DFT results

At the r2SCAN level, gallium-site arsenic in amorphous InGaZnO₄ (mean over sites) (remark: the same calculation in HSE06 failed its lab check; a learned potential made the glass) shows a (2+/1+) thermodynamic transition level above the valence band edge of 1.86 eV, a (1+/0) thermodynamic transition level above the valence band edge of 0.69 eV and a (2+/0) thermodynamic transition level above the valence band edge of 1.41 eV.
At the SCAN level, orthorhombic PbSi7 (Cmm2, orthorhombic) shows a D(E) averaged from about 0.2 eV below to about 0.2 eV above EF of 0.067 states/eV per atom.
According to PBEsol, orthorhombic MoCoRh5Al (Pmmm, orthorhombic) has a B0 of 271 GPa.
At the the study of a defect (r2SCAN, against HSE06's band edges) level, interstitial F (F_i) in monoclinic Ba2Bi2O5 (P21/c, monoclinic) shows a defect formation energy at mid-gap under the most favorable growth conditions of 1.13 eV and an interstitial formation energy at mid-gap (elemental reference) of -2.70 eV.
According to HSE06 + SOC, holes in Ti(CO3)2 (P21/c) has a Seebeck coefficient at 900 K and a carrier concentration of 1e+18 cm⁻³ of 824 μV/K, a Seebeck coefficient at 900 K and a carrier concentration of 1e+19 cm⁻³ of 626 μV/K, a Seebeck coefficient at 900 K and a carrier concentration of 1e+20 cm⁻³ of 428 μV/K and a Seebeck coefficient at 900 K and a carrier concentration of 1e+21 cm⁻³ of 233 μV/K.
According to r2SCAN+U, inverse weberite ZnFeF5·2H2O has a root-mean-square displacement of Zn along one axis at 0 K of 0.045 angstrom, a root-mean-square displacement of Fe along one axis at 0 K of 0.040 angstrom, a root-mean-square displacement of O along one axis at 0 K of 0.079 angstrom, a root-mean-square displacement of H along one axis at 0 K of 0.151 angstrom and a root-mean-square displacement of F along one axis at 0 K of 0.067 angstrom.
According to r2SCAN, tetragonal Pd5CuAg2 (I4/mmm, tetragonal) has a σ_abs/V for a small spherical nanoparticle in water at λ = 400–700 nm of 22 μm²/μm³ and a σ_abs/V for a small spherical nanoparticle in water at λ = 700–1350 nm of 4.5 μm²/μm³.
According to r2SCAN, rhombohedral Ca2La3Sb3O14 (R-3m, rhombohedral) has a ΔE(VB1–VB2) of 0.00 eV.
According to r2SCAN+rVV10, F-43m AlP (110) with a P21/m HfSe3 (001) overlayer has a work per unit area to separate the interface into two free surfaces of 0.36 J/m², a shortest distance across the interface of 2.92 angstrom and an interfacial dipole shift of -1.03 eV.
According to PET-OMat-S (machine-learned potential), Hf3Zn (P4/mmm) (remark: without LO-TO splitting) has a highest Γ-point phonon frequency of 158 cm-1.
At the r2SCAN level, the (10-11) surface of ScFe3B2 (P6/mmm) shows a work function Φ of 4.36 eV.
According to r2SCAN+D3(BJ), monoclinic TaSnPt2Se8 (Pm, monoclinic) has a D(E) averaged from about 0.4 eV below to about 0.4 eV above EF of 0.244 states/eV per atom.
According to GAM, orthorhombic Ca2CdPBi (Cmc21, orthorhombic) (-0.75% uniaxial strain along [100]) has an average volume per atom of 28.6 Å³ per atom.
At the r2SCAN+rVV10 level, rhombohedral SrGe2P2 (R-3m, rhombohedral) (at 600 K) shows a 50% quantile of the κL-weighted phonon frequency distribution for a 100 nm grain size of 78 cm-1 and a 90% quantile of the κL-weighted phonon frequency distribution for a 100 nm grain size of 126 cm-1.
At the PET-MAD-S 1.6 (machine-learned potential) level, ZrAuZn4 (P6/mmm) (+1.6% biaxial strain in the (11-20) plane, other dimensions held) shows a frequency of the lowest Γ-point optical mode (negative values denote imaginary frequencies) of 66.09 cm-1.
According to HSE06 + SOC, holes in tetragonal YOF (P4/nmm) has a Seebeck coefficient at 900 K and a carrier concentration of 1e+18 cm⁻³ of 867 μV/K, a Seebeck coefficient at 900 K and a carrier concentration of 1e+19 cm⁻³ of 669 μV/K, a Seebeck coefficient at 900 K and a carrier concentration of 1e+20 cm⁻³ of 470 μV/K and a Seebeck coefficient at 900 K and a carrier concentration of 1e+21 cm⁻³ of 272 μV/K.